| Crystal | Symmetry | Theory | Result |
|---|---|---|---|
| BiTeBr on BiOI | - | HSE06 with r2SCAN's spin-orbit shift | computed bandgap of BiOI 2.01 eV; computed bandgap of BiTeBr 1.41 eV |
| Sr2MgAg16 intermetallic | R3m, #160 | r2SCAN | plasma energy 5.29 eV; rms Fermi velocity ⟨v_F²⟩^(1/2) 8.36 ×10⁵ m/s; product of resistivity and mean free path 15.6 ×10⁻¹⁶ Ω m²; ħω_p,min 5.00 eV; maximum plasma frequency 5.84 eV; product of resistivity and electron mean free path along the most favourable axis 13.8 ×10⁻¹⁶ Ω m² |